First-principles data

Task: estimate the r²SCAN with HSE06 band edges result for N on O's site in SrBiO2Br [Cmcm].
Answer: emission width at 300 K (electron capture at charge 0) 0.52 eV

Task: estimate the r²SCAN with HSE06 band edges result for Ta on the Y site in M'-type YTaO4.
Answer: emission width at 300 K (hole capture at charge +1) 0.62 eV

Q: What does DFT-HSE06 give for a Ce dopant on a Lu site in barium lutetium oxide BaLu2O4 [Pnma, #62] (on the 4c site with fractional coordinates (0.07, 0.25, 0.39)) (remark: further charges may be stable)?
A: The emission width at 300 K (hole capture at charge 0) is 0.69 eV.

Task: estimate the DFT-HSE06 result for Mn on Ga's site in GaAl7O12 [R-3].
Answer: emission width at 300 K (hole capture at charge -1) 0.83 eV